Calculations on MgZnO2 (P4/mmm) (-1.6% uniaxial strain along [110]) with vdW-DF-cx yield a computed band-gap energy of 1.66 eV. When Mg0.5Zn0.5O (alloy) is measured, the band gap is 4.5 eV (film).
Calculations on Al1 Mg4 Na1 P4 (C2/m, monoclinic) with hybrid DFT (HSE06) yield a computed band-gap energy of 1.47 eV.
With GW (G0W0@PBEsol), we obtain for Ge1 Hf1 O8 Sn1 Zr1 (Pm, monoclinic) (uniaxially strained by -1.5% along [001], zero transverse strain) a computed band-gap energy of 3.98 eV.
Calculations on Bi1 Cu2 La1 S4 (P2<sub>1</sub>, monoclinic) with DFT-PBE yield a computed band-gap energy of 1.09 eV.
With hybrid DFT (HSE06), we obtain for As1 Ho3 S6 (R3, rhombohedral) (remark: 4f levels left out) a computed band-gap energy of 2.56 eV.
With WC, we obtain for ordered CdS<sub>0.5</sub>Se<sub>0.5</sub> (P3m1, trigonal) a computed band-gap energy of 0.63 eV.
With PBE0@PBE, we obtain for Cd1 S1 Se3 Zn3 (R3m, rhombohedral) (uniaxially strained by +2% along [1-100], zero transverse strain) a computed band-gap energy of 2.70 eV.
Calculations on Cs2LiAgPo2 (Pmma) with r²SCAN+rVV10 yield a computed band-gap energy of 1.10 eV.